First-principles data

Compound & Space group & System & Theory & Remark & Result \\
\hline
I$\bar{4}$2m Ag$_2$ZnSnS$_4$(110) with a P$\bar{3}$m1 TiSe$_2$(0001) overlayer & - & - & r2SCAN+rVV10 with HSE06 band edges & this method failed a lab check: a barrier's change between two metals on one substrate & n-SBH 0.847 eV; p-SBH 0.478 eV \\
Na$_3$BP$_2$ & P2$_1$/c & substitutional Si on the B site (Si$_{\mathrm{B}}$) & r2SCAN with HSE06 band edges & - & (+/0) thermodynamic transition level above the valence band edge 0.93 eV; (+/0) thermodynamic transition level below the conduction band edge 1.68 eV; (0/-) thermodynamic transition level above the valence band edge 1.53 eV; (0/-) thermodynamic transition level below the conduction band edge 1.08 eV \\
Rb$_3$K$_2$ReO$_6$ & C2/m & - & HSE & - & calculated band gap 3.75 eV \\
Pt$_3$Se$_2$ & R32 & - & N12 & - & density of states within about 0.2 eV of the Fermi energy 0.381 states/eV per atom \\
HfMoGe & Pnma & +1.5% biaxial strain in the (100) plane & r²SCAN & - & min. optical phonon freq. at Γ (imag. as negative) 81.57 cm⁻¹ \\
V$_5$Ru$_6$Ir & Immm & - & r²SCAN & - & ρλ along the worst axis 25.5 ×10⁻¹⁶ Ω m² \\
Hf$_6$NO & P$\bar{3}$ & +2% biaxial strain in the (0001) plane, other dimensions held & r²SCAN & - & mean nearest-neighbor separation 2.254 Å; shortest N–neighbor distance in the first coordination shell 2.239 Å; maximum first-shell N–neighbour separation r$_{max}$ 2.261 Å \\
P-4m2 CdZnTe2(100) [zincblende (110)] on P-3m1 BaMg2P2(0001), fit 3 & - & - & r2SCAN+rVV10 with HSE06 band edges & - & valence band offset E$_v$(CdZnTe$_2$) − E$_v$(BaMg$_2$P$_2$) 0.325 eV; conduction band offset E$_c$(CdZnTe$_2$) − E$_c$(BaMg$_2$P$_2$) 0.0975 eV \\
ScGaO$_3$ & Pnma & - & HSE & - & calculated smallest direct gap 6.22 eV \\
C$_{12}$H$_{13}$Cl$_3$N$_4$O & P$\bar{1}$ & - & r2SCAN+rVV10 & - & convex hull distance ΔE$_{hull}$ 383 meV per atom; E$_{coh}$ 4.60 eV/atom; ρ 1.60 g/cm^3 \\
VPd$_2$Au & Pmmm & - & r²SCAN & - & elastic stiffness constant C$_{11}$ 232 GPa; elastic stiffness constant C$_{12}$ 150 GPa; elastic stiffness constant C$_{13}$ 111 GPa; elastic stiffness constant C$_{22}$ 237 GPa; elastic stiffness constant C$_{23}$ 148 GPa; elastic stiffness constant C$_{33}$ 258 GPa \\
ZnCoMnF6 & P-31c & - & r2SCAN+U & - & net magnetization 0.22 μ_B/atom \\
SrYSi4N7 & P63mc & - & r²SCAN & - & mean net atomic charge of Sr from Bader analysis 1.57 e; mean net atomic charge of Y from Bader analysis 2.16 e; mean net atomic charge of Si from Bader analysis 3.14 e; mean net atomic charge of N from Bader analysis -2.33 e \\
cubic BAs & F-43m & (100) surface, ending in half a plane of As over B, from the bulk band edges & HSE & - & surface electron affinity χ 3.48 eV \\
CaRu$_2$P$_2$ & I4/mmm & - & HSE & - & density of states within about 0.2 eV of the Fermi energy 0.204 states/eV per atom \\
Fe$_6$Ni$_5$Ir & Cmmm & - & r²SCAN & - & average Bader volume of Fe 10.5 Å³; average Bader volume of Ni 11.7 Å³; average Bader volume of Ir 17.6 Å³ \\